First-principles data

Kwant, on bands from HSE06 with spin-orbit coupling run on tetragonal SnS₂ (tin(IV) sulfide) (space group I4̄2d) (remark: or less) finished: peak forward tunneling current density = -6 log₁₀ of A/cm²